Computed values

GGA-PBEsol run on Ag2AlBSe4 [I-4] finished: volume = 21.3 Å³/atom
r2SCAN+rVV10 run on LaY3Te4 (lanthanum yttrium telluride) [No. 65] finished: elastic constant (C44) = 9.8 GPa, elastic constant (C55) = 76.1 GPa, elastic constant (C66) = 8.7 GPa
GGA-PBEsol run on Nb2MoPt [P4/mmm], on the lattice of Nb2MoCu finished: resistivity times mean free path, ρλ (in the basal plane) = 7.859 10⁻¹⁶ Ω m², resistivity times mean free path, ρλ (along c) = 5.922 10⁻¹⁶ Ω m²
r²SCAN run on BaMg2Hf2O7 [I4/mmm] finished: rms displacement at 298 K (Ba, c) = 0.105 Å, rms displacement at 298 K (Ba, perpendicular to c) = 0.077 Å, rms displacement at 298 K (Mg, c) = 0.090 Å, rms displacement at 298 K (Mg, perpendicular to c) = 0.065 Å, rms displacement at 298 K (Hf, c) = 0.052 Å, rms displacement at 298 K (Hf, perpendicular to c) = 0.055 Å
r2SCAN+U run on Na4FeO4 [P-1] finished: formation energy = -1.61 eV/atom
r2SCAN + SOC run on Mn-Pd-Pt compound Mn3Pd2Pt3 [No. 65] finished: spin magnetisation = 0.40 T
r²SCAN run on Mn2RhSi (manganese rhodium silicide) [No. 119] finished: states at the Fermi level = 0.51 per eV per atom
r2SCAN+U+rVV10 run on Mn2IrBr8 (manganese iridium bromide) [No. 12] finished: site moments (Mn) = 4.46 μB, site moments (Ir) = -0.36 μB
r2SCAN+U run on Sr2FePdO6 (strontium iron palladium oxide) [No. 148] finished: formation energy = -1.94 eV/atom
r²SCAN run on V2Fe3Ni3 [Pmmm] finished: net magnetic moment = 0.46 μB/atom
rigid-ion Morse (force field) run on Sn3SiO8 [P-4m2] (remark: doubtful: the cell and its end members may not have kept one structure) finished: energy of mixing from SiO2 and SnO2 in the Fd-3m structure = 24.32 meV/atom
r²SCAN run on Sc3Cu2Ga2 [Immm] finished: formation energy = -0.49 eV/atom
HSE06 + SOC run on Ba4Au2AsP [P2/m] finished: undoped Seebeck coefficient (600 K) = -750 μV/K, undoped Seebeck coefficient (900 K) = -531 μV/K
r2SCAN+rVV10 with HSE06 band edges run on AgIn2SbTe2 [No. 36], missing Sb atom, in the growth that favours it most finished: formation energy with Fermi level in mid gap = 0.76 eV
GGA-PBEsol run on AgAuAl2O4 (silver gold aluminum oxide) [No. 164], 2 + 2 superlattice finished: mean electron effective mass = 0.59 m_e
r²SCAN run on Pd2Au6Bi [C2/m] finished: quadrupole coupling size (Bi) = 360 MHz, highest NQR line (Bi) = 59.6 MHz